crystal & symmetry & system & experimental value & functional & remark & result \\
\hline
tetragonal Ag₂BaNb₂O₇ & I4/mmm & - & - & evGW0@PBEsol & - & calculated min. direct gap 2.514 eV \\
Y3NbO7 & P-1 & - & - & DFT-r2SCAN & - & average atomic basin volume of yttrium from Bader analysis 12.5 Å3; average atomic basin volume of niobium from Bader analysis 8.9 Å3; average atomic basin volume of oxygen from Bader analysis 14.2 Å3 \\
Tl2SnS3 & C2/m & on the r2SCAN+rVV10 structure & band gap = 1.44 eV (monoclinic) & LC-ωPBE & - & calculated minimum direct band gap 5.82 eV \\
rhombohedral LaWN₃(01-12) slab & - & - & - & DFT-r2SCAN & may be polar & surface energy σ 1.70 J m⁻² \\